First-principles data

r2SCANh gives TlCuSc2Se4 (space group R3m) a net moment per formula unit of 0.00 μB.
r2SCAN meta-GGA predicts that CsNaGa2H8 (space group R-3) has a total magnetic moment per formula unit of 0.00 μB.
GGA-PBEsol gives Hf3SiC (space group Cmcm) a net magnetic moment per f.u. of 0.00 μ_B.
r2SCAN meta-GGA gives LaNi2Al3 (space group Cmcm) a total magnetic moment of 0.00 μB per formula unit.
HISS gives PuGa2 (space group P6/mmm) a total magnetic moment per formula unit of 5.39 μB.
r2SCAN meta-GGA predicts that HgMo3Se3 (space group P63/m) has a total spin moment per formula unit of 0.00 μB.
r2SCAN meta-GGA gives KTlTa2O6 (space group Fm-3m) a total magnetic moment of 0.00 μB/formula unit.
r2SCAN meta-GGA predicts that TlV6S8 (space group P-3) has a net magnetic moment of 0.00 μB/formula unit.
r2SCAN meta-GGA predicts that K4Ta3O10 (space group I4/mmm) (remark: the magnetic order is undecided) has a magnetic moment of 1.00 μB/formula unit.
DFT-LDA gives CrMnSi2 (space group Pmn21) (remark: another spin order may be lower) a magnetic moment of 0.96 μB per formula unit.
GGA-PBEsol predicts that CrVMoN3 (space group P3m1) (remark: doubtful; another spin order may be lower) has a magnetic moment of 1.23 μB/formula unit.
GGA-PBEsol predicts that BaTi2HfO6 (space group R32) (remark: another spin order may be lower) has a magnetic moment per formula unit of 1.40 μB.
GGA-PBEsol gives SrCaCoMoO6 (space group P4/n) (remark: another spin order may be lower) a net magnetic moment of 3.00 μB per formula unit.
r2SCAN meta-GGA predicts that SrLaYO4 (space group Pnma) has a total magnetic moment of 0.00 μB per formula unit.
r2SCAN+rVV10 gives Mg2GaPN4 (space group Pc) a total magnetic moment per formula unit of 0.00 μB.
HSE06 hybrid DFT predicts that LaYO2(C2O4) (space group Fmm2) has a total magnetic moment per formula unit of 0.00 μB.
r2SCAN meta-GGA predicts that BaZr4N6 (space group Cmcm) has a total magnetic moment of 0.00 μB/formula unit.
PBE+U predicts that GdPt4Ge12 (space group Im-3) (remark: another spin order may be lower) has a net magnetic moment of 7.22 μB per formula unit.
r2SCAN+rVV10 predicts that InAlS3 (space group Pnnm) has a total spin moment of 0.00 μB/formula unit.
r2SCAN meta-GGA gives lanthanum mononitride (LaN) (space group Pnma) a total spin moment of 0.00 μB/formula unit.
r2SCAN meta-GGA gives Sc3GeN3 (space group P4/mmm) a net magnetic moment of 0.00 μB per formula unit.
GGA-PBE gives Bi2Si3O9 (space group R3) a net moment per formula unit of 0.00 μB.
r2SCAN+rVV10 gives Y2GeAs (space group R-3m) a net moment per formula unit of 0.00 μB.
r2SCAN+rVV10 predicts that ScAlCS (space group P63mc) has a total spin moment per formula unit of 0.00 μB.
r2SCAN+rVV10 predicts that Sn3SbAs2 (space group I4/mmm) has a magnetic moment per formula unit of 0.00 μB.
r2SCAN meta-GGA gives ScCuGa5 (space group P4/mmm) a net magnetic moment per f.u. of 0.00 μ_B.
r2SCAN+U predicts that potassium hexafluoromolybdate(III) (K3MoF6) (space group Fm-3m) (remark: the magnetic order is undecided) has a total spin moment of 3.0 μB per formula unit.
r2SCAN+rVV10 gives sodium tellurate(VI) (Na2TeO4) (space group Pbcn) a net magnetisation of 0.00 μB per formula unit.
r2SCAN meta-GGA gives Ca3Ta3VN8 (space group R-3m) a magnetic moment of 1.28 μB per formula unit.
r2SCAN meta-GGA gives YMgNi4 (space group F-43m) (remark: the magnetic order is undecided) a total magnetic moment of 0.47 μB per formula unit.
HSE06 hybrid DFT gives MnAl6Sn2 (space group P-62m) (remark: another spin order may be lower) a net magnetic moment per f.u. of 1.23 μ_B.
r2SCAN meta-GGA gives CaCoRhAs2 (space group I-4m2) a total magnetic moment of 0.00 μB/formula unit.